Simulation summary

ZrHfB4 in P6/mmm, superlattice, 1/1 stacking / DFT (r2SCAN) / mass per unit volume 8.591 g/cc / mean nearest-neighbour distance 2.056 angstrom / unit cell dimension a 3.151 angstrom / cell length c 7.033 angstrom / average nearest-neighbor distance around Hf (CN = 12) 2.511 angstrom / average nearest-neighbor distance around Zr (CN = 12) 2.550 angstrom
Ti43Ga2O22 in P3m1 / DFT (r2SCAN) / mass per unit volume 5.15 g/cc / decomposition energy ΔE_d (compound minus competing phases) 48 meV/atom / crystal binding energy relative to isolated atoms 5.96 eV per atom / DOS at E_F 0.31 per eV per atom
Ge30As21Te27S22 glass (at.%) / r²SCAN+rVV10 (remark: a learned potential made the glass) / mass density ρ_m 4.544 g/cc / Young's modulus 23.180 GPa / mean coordination number ⟨r⟩ 2.813 / mean bond length ⟨d⟩ 2.480 angstrom / formation energy relative to the pure elements -0.032 eV per atom
AlGaSrSe4 in P4/nbm / r²SCAN+rVV10 / mass per unit volume 4.48 g/cc / decomposition energy ΔE_d (compound minus competing phases) 8 meV/atom / crystal binding energy relative to isolated atoms 4.13 eV per atom
dialuminum trisulfide in R-3m / r²SCAN+D4 / mass per unit volume 2.70 g/cc / decomposition energy ΔE_d (compound minus competing phases) 77 meV/atom [measured: Al2S3 (wurtzite, P63mc): density = 2.55 g/cm³]
Bi2SbTe2 in C2/m / r²SCAN+D4 / mass per unit volume 7.71 g/cc / decomposition energy ΔE_d (compound minus competing phases) 37 meV/atom
AlSc3O6 in R-3 / DFT (r2SCAN) / mass per unit volume 3.90 g/cc / decomposition energy ΔE_d (compound minus competing phases) -1 meV/atom / crystal binding energy relative to isolated atoms 6.99 eV per atom
GeO2–SiO2 glass (50 mol% GeO2, 50 mol% SiO2) / r²SCAN+rVV10 (remark: a learned potential made the glass) / dens. 2.93 g/cc
Nb2Ta7NaC9 in P4/mmm / DFT (r2SCAN) / mass per unit volume 11.48 g/cc / decomposition energy ΔE_d (compound minus competing phases) 68 meV/atom / crystal binding energy relative to isolated atoms 7.86 eV per atom / DOS at E_F 0.28 per eV per atom
Ag3MgSc4 in Pmmm / DFT (r2SCAN) / mass per unit volume 5.32 g/cc / decomposition energy ΔE_d (compound minus competing phases) 10 meV/atom / crystal binding energy relative to isolated atoms 3.51 eV per atom / DOS at E_F 0.78 per eV per atom
Ta6Co16Si7 in Fm-3m / DFT (r2SCAN) / mass per unit volume 10.74 g/cc / decomposition energy ΔE_d (compound minus competing phases) -30 meV/atom / crystal binding energy relative to isolated atoms 5.86 eV per atom / DOS at E_F 0.70 per eV per atom
RuReO4 in P21 / DFT (r2SCAN) / mass per unit volume 9.13 g/cc / decomposition energy ΔE_d (compound minus competing phases) 41 meV/atom / crystal binding energy relative to isolated atoms 5.63 eV per atom / DOS at E_F 0.15 per eV per atom
CaCu3MnTc3O12 in R-3 / r²SCAN+U / mass per unit volume 6.23 g/cc / DOS at E_F 0.102 per eV per atom
Al0.41Si0.32Ba0.27O1.13N0.26 glass / r²SCAN+rVV10 (remark: a learned potential made the glass) / mass density ρ_m 3.727 g/cc / Young's modulus 83.600 GPa / mean cation coordination number 4.964 / mean bond length ⟨d⟩ 2.182 angstrom / formation energy relative to the pure elements -2.810 eV per atom
amorphous Nb59Ga31La10 oxide / r²SCAN+rVV10 (remark: a learned potential made the glass) / mass density ρ_m 4.698 g/cc / Young's modulus 74.598 GPa / mean cation coordination number 5.427 / mean bond length ⟨d⟩ 2.019 angstrom / formation energy relative to the pure elements -2.725 eV per atom
Ga4In2AsPSb4 in Cm / DFT (r2SCAN) / mass per unit volume 5.355 g/cc / mean nearest-neighbour distance 2.601 angstrom / unit cell dimension a 22.52 angstrom / b 4.308 angstrom / cell length c 7.462 angstrom / lattice parameter β (conventional cell) 109.3 °